First-principles data

| compound | space group | method | result | experimental value |
|---|---|---|---|---|
| RbBrCl | I4/mmm, tetragonal | r2SCAN+rVV10 | ΔE_hull 21 meV/atom; cohesion energy 2.74 eV atom⁻¹; volumetric mass density 3.15 g/cm^3 | - |
| Na₂ZnGeBr₆ | R3, rhombohedral | r2SCAN+rVV10 | ΔE_hull 43 meV/atom; cohesion energy 2.84 eV atom⁻¹; volumetric mass density 3.74 g/cm^3 | - |
| AgInBr₄ | P-42c, tetragonal | r2SCAN+rVV10 | ΔE_hull 61 meV/atom; cohesion energy 2.71 eV atom⁻¹; volumetric mass density 4.55 g/cm^3 | - |
| TlAg₂InTe₄ | I-4, tetragonal | r2SCAN+rVV10 | ΔE_hull 48 meV/atom; cohesion energy 2.89 eV atom⁻¹; volumetric mass density 6.38 g/cm^3; spin-orbit-corrected formation energy per atom -0.216 eV atom⁻¹ | - |
| iron metagermanate clinopyroxene | - | r2SCAN+U | ΔE_hull 8 meV/atom; volumetric mass density 5.11 g/cm^3 | - |
| C₁₂H₁₈Mn₃N₄O₁₈ | P-1, triclinic | r2SCAN+U+rVV10 | ΔE_hull 115 meV/atom; volumetric mass density 2.22 g/cm^3 | - |
| K₄MgNp₃O₁₂ | Im-3m, cubic | r2SCAN+U | ΔE_hull 16 meV/atom; volumetric mass density 6.06 g/cm^3 | - |
| ZrTe₂Br₅ | C2/m, monoclinic | r2SCAN+rVV10 | ΔE_hull 3 meV/atom; cohesion energy 3.35 eV atom⁻¹; volumetric mass density 4.54 g/cm^3; spin-orbit-corrected formation energy per atom -1.054 eV atom⁻¹ | - |
| Mn3GeI8 | R-3m | r2SCAN+U+rVV10 | ΔE_hull 2 meV/atom; volumetric mass density 5.03 g/cm^3; spin-orbit-corrected formation energy per atom -0.694 eV atom⁻¹ | - |
| Rb3K2InBr6 | C2/m | r2SCAN+rVV10 | ΔE_hull 22 meV/atom; cohesion energy 3.08 eV atom⁻¹; volumetric mass density 3.42 g/cm^3 | - |
| LiCeBr₅ | C2/c, monoclinic | r2SCAN+rVV10 | ΔE_hull 71 meV/atom; cohesion energy 3.59 eV atom⁻¹; volumetric mass density 3.83 g/cm^3 | - |
| Ga₆SnTe₁₀ | C2, monoclinic | r2SCAN+rVV10 | ΔE_hull 0.0 meV/atom; cohesion energy 3.12 eV atom⁻¹; volumetric mass density 5.58 g/cm^3; spin-orbit-corrected formation energy per atom -0.367 eV atom⁻¹ | Ga6SnTe10 (rhombohedral, R32): density = 5.68 g/cm³ (X-ray diffraction) |
| CuSb₂F₈ | C2/m, monoclinic | r2SCAN+U+rVV10 | ΔE_hull 72 meV/atom; volumetric mass density 4.63 g/cm^3; spin-orbit-corrected formation energy per atom -2.242 eV atom⁻¹ | - |
| BeMnPaO5 | C2/c | r2SCAN+U | ΔE_hull 75 meV/atom; volumetric mass density 7.06 g/cm^3; spin-orbit-corrected formation energy per atom -3.064 eV atom⁻¹ | - |